With r²SCAN + SOC, we obtain for hole carriers in BaBi2Se4 [Cmcm, #63] (remark: The undoped crystal's own electrons and holes change the coefficient by 10 μV/K or more up to 10¹⁹ per cm³ at 600 K and up to 10²⁰ at 900 K, and the second set's often at heavier doping and lower temperature too. Those values, of which some even have their sign reversed, hang on the gap, and on giving electrons and holes the same relaxation time. r2SCAN usually makes a gap too narrow. HSE06 gives these bands a gap of 0.38 eV) a peak τ-scaled power factor σS²/τ at 300 K of 18 ×10¹⁰ W/(m K² s), a peak τ-scaled power factor σS²/τ at 600 K of 30 ×10¹⁰ W/(m K² s) and a peak τ-scaled power factor σS²/τ at 900 K of 36 ×10¹⁰ W/(m K² s).
Calculations on holes in BaCaAl4O8 [Imm2] with r²SCAN + SOC (remark: The holes are so heavy that they may hop rather than move in bands, which the calculation assumes) yield a peak τ-scaled power factor σS²/τ at 300 K of 11 ×10¹⁰ W/(m K² s), a peak τ-scaled power factor σS²/τ at 600 K of 17 ×10¹⁰ W/(m K² s) and a peak τ-scaled power factor σS²/τ at 900 K of 19 ×10¹⁰ W/(m K² s).
With HSE06 + SOC, we obtain for n-type carriers in AgAlP2Se6 [C2, #5] a peak τ-scaled power factor σS²/τ at 300 K of 13 ×10¹⁰ W/(m K² s), a peak τ-scaled power factor σS²/τ at 600 K of 26 ×10¹⁰ W/(m K² s) and a peak τ-scaled power factor σS²/τ at 900 K of 34 ×10¹⁰ W/(m K² s).
With r²SCAN + SOC, we obtain for electrons in Ca2V2O7 [P-1] (remark: The electrons are so heavy that they may hop rather than move in bands, which the calculation assumes) a peak τ-scaled power factor σS²/τ at 300 K of 0.88 ×10¹⁰ W/(m K² s), a peak τ-scaled power factor σS²/τ at 600 K of 1.2 ×10¹⁰ W/(m K² s) and a peak τ-scaled power factor σS²/τ at 900 K of 1.3 ×10¹⁰ W/(m K² s).